DFT results

1. IrNiSi2 (space group Pmm2): SevenNet-0 (machine-learned potential) cell volume V (4 atoms) 51.18 Å³